Calculated properties

Formula  Symmetry  Case  Functional  Defect formation energy with EF halfway between the VBM and CBM [eV]
tetragonal lanthanum oxyfluoride  P4/nmm, no. 129  substitutional S on the F site (S(F)), growth conditions most conducive to defect formation  r2SCAN with HSE06 band edges  1.14